First-principles data

According to PBEsol+DMFT, Ti4Mo intermetallic (I4/m) has an electronic heat capacity coefficient γ of 23.585 mJ/(mol K²). When Ti0.8Mo0.2 (alloy, Im-3m) is measured, the Sommerfeld coefficient is 7.1 mJ/(mol K²) (quenched, nominal composition, low-temperature specific heat).
At the r²SCAN level, barium vanadium oxide (Ba2V2O7) (P-1) shows a vibrational entropy (50 K) of 31 J/(mol K), a vibrational entropy (100 K) of 88 J/(mol K), a vibrational entropy (200 K) of 189 J/(mol K), a vibrational entropy (298 K) of 265 J/(mol K), a vibrational entropy (600 K) of 428 J/(mol K) and a vibrational entropy (1000 K) of 560 J/(mol K).
According to r2SCAN+rVV10, amorphous Si64N36 at 2.550 g/cm³ (remark: a learned potential made the glass) has a vibrational entropy at 300 K of 1.70 k_B per atom and a zero-point energy of 88.4 meV/atom.
At the r²SCAN level, La2Pd2Zn15 intermetallic (R-3m) shows an energy above hull of 7 meV/atom, a cohesive energy of 2.39 eV/atom, a states at Fermi level of 0.35 per eV per atom, an unenhanced Sommerfeld coefficient of 15.8 mJ/(mol K²) and a density of 7.87 g/cm³.